C$_{24}$H$_{26}$CuO$_{4}$ (space group #2)
functional: r²SCAN+rVV10
electron DOS mass m$_{de}$: 13 m₀
conduction band effective density of states N$_{c}$ at 300 K: 1.2e+21 cm^-3
energy difference from the first conduction band to the next with the same spin: 0.89 eV
energy offset to the CBM of the other spin channel: 0.90 eV
m$_{dh}$*: 11 m₀
N$_{V}$ (300 K): 8.6e+20 cm^-3

K3Tm2BiTe6 (space group C2/m)
functional: r²SCAN+rVV10
electron DOS mass m$_{de}$: 1.7 m₀
conduction band effective density of states N$_{c}$ at 300 K: 5.4e+19 cm^-3
energy offset of the second conduction band from the first: 0.07 eV
effective mass (holes): 1.7 m₀
m$_{dh}$*: 3.7 m₀
N$_{V}$ (300 K): 1.8e+20 cm^-3

Cu1 F1 O3 Sb1 (space group P-1)
functional: r2SCAN
electron DOS mass m$_{de}$: 0.36 m₀
conduction band effective density of states N$_{c}$ at 300 K: 5.5e+18 cm^-3
energy difference from the first conduction band to the next with the same spin: 0.35 eV
effective mass (holes): 16 m₀
m$_{dh}$*: 13 m₀
N$_{V}$ (300 K): 1.1e+21 cm^-3

Ho$_{2}$(CO$_{3}$)(OH)$_{4}$ (space group #14)
functional: r²SCAN+rVV10
electron DOS mass m$_{de}$: 0.64 m₀
conduction band effective density of states N$_{c}$ at 300 K: 1.3e+19 cm^-3
energy offset of the second conduction band from the first: 0.29 eV
effective mass (holes): 8.2 m₀
m$_{dh}$*: 11 m₀
N$_{V}$ (300 K): 9.5e+20 cm^-3

Fr2MoF6 (space group I4/mmm)
functional: r²SCAN+U
electron DOS mass m$_{de}$: 7.8 m₀
conduction band effective density of states N$_{c}$ at 300 K: 5.5e+20 cm^-3
energy difference from the first conduction band to the next with the same spin: 2.73 eV
energy offset to the CBM of the other spin channel: 1.07 eV
m$_{dh}$*: 25 m₀
N$_{V}$ (300 K): 3.2e+21 cm^-3

In$_{10}$SnS$_{14}$ (space group #6)
functional: r2SCAN
electron DOS mass m$_{de}$: 0.71 m₀
conduction band effective density of states N$_{c}$ at 300 K: 1.5e+19 cm^-3
energy offset of the second conduction band from the first: 0.04 eV
effective mass (holes): 2.3 m₀
m$_{dh}$*: 2.6 m₀
N$_{V}$ (300 K): 1e+20 cm^-3

Ca$_{2}$NbO$_{3}$N (space group #36)
functional: r2SCAN
electron DOS mass m$_{de}$: 2.1 m₀
conduction band effective density of states N$_{c}$ at 300 K: 7.4e+19 cm^-3
energy offset of the second conduction band from the first: 0.04 eV
effective mass (holes): 5.5 m₀
m$_{dh}$*: 7.8 m₀
N$_{V}$ (300 K): 5.5e+20 cm^-3

InMoO$_{4}$ (space group #164)
functional: r²SCAN+U
electron DOS mass m$_{de}$: 10 m₀
conduction band effective density of states N$_{c}$ at 300 K: 7.9e+20 cm^-3
energy offset of the second conduction band from the first: 0.12 eV
effective mass (holes): 3.5 m₀
m$_{dh}$*: 4.4 m₀
N$_{V}$ (300 K): 2.3e+20 cm^-3